First-principles data

compound & symmetry & functional & result \\
\hline
Sc$_3$RuAl$_2$ & P4/mmm & DFT-PBEsol & unit-cell volume 107.1 Å³; number of atoms in the cell 6 \\
ordered Cd$_{0.2}$Zn$_{0.8}$O & Pna2$_1$ & DFT (r2SCAN) & unit-cell volume 502.8 Å³; number of atoms in the cell 40; volume per atom 12.57 Å³ \\